First-principles data

O4 Ru1 Ta1 [#47] by PET-OMat-S (machine-learned potential) => volume of the conventional unit cell (12 atoms) 137.3 Å³
Ni3Si [Pm-3m] by PET-OMat-S (machine-learned potential) => unit-cell volume (Z = 1) 42.87 Å³
Ge3 Nb1 Si1 Ti1 [#5] by DFT (PBEsol) => unit cell volume (Z = 2) 183.4 Å³, volume per atom 15.28 Å³
B2 Ni2 Y1 [#15] by DFT (PBE) => unit-cell volume (20 atoms) 244.0 Å³
P2 S4 Se1 [#82] by DFT (r2SCAN) => unit-cell volume (56 atoms) 1440 Å³
Ga5 P3 Sb2 [#160] by DFT (r2SCAN) => unit cell volume (hexagonal axes) 706.0 Å³, number of formula units Z 3
Au1 Ca1 Ge1 [#194] by DFT (r2SCAN) => unit cell volume (6 atoms) 133.3 Å³
thortveitite-type Cd$_{2}$V$_{2}$O$_{7}$ by DFT (r2SCAN) => conventional cell volume 309.3 Å³, number of formula units Z 2